1. cubic Na2HgF6 in Fm-3m, #225: r2SCAN unit-cell volume (Z = 4) 507.2 Å³
2. trigonal CaTi4Mo4Sn3B12 in P-3m1, #164: PBEsol unit-cell volume (Z = 2) 571.2 Å³
3. tetragonal Y2CuZn3Al4 in P-4m2, #115: r2SCAN unit-cell volume (Z = 1) 179.7 Å³
4. tetragonal CoIn3 in P42/mnm, #136: PBE unit-cell volume (Z = 4) 337.3 Å³